Simulation summary

With r2SCAN, we obtain for TiIrIn (space group C2/m, monoclinic) a plasma frequency of 4.33 eV, a rms Fermi velocity of 4.81 ×10⁵ m/s, a resistivity times mean free path of 14.0 ×10⁻¹⁶ Ω m², a lowest plasma frequency of 3.85 eV, a highest plasma frequency of 5.00 eV and a resistivity times mean free path along best axis of 10.9 ×10⁻¹⁶ Ω m².
Calculations on Mg5RhPd6 (space group Immm) with r2SCAN yield a plasma frequency of 3.89 eV, a rms Fermi velocity of 4.97 ×10⁵ m/s, a resistivity times mean free path of 17.9 ×10⁻¹⁶ Ω m², a lowest plasma frequency of 3.46 eV, a highest plasma frequency of 4.49 eV and a resistivity times mean free path along best axis of 13.5 ×10⁻¹⁶ Ω m².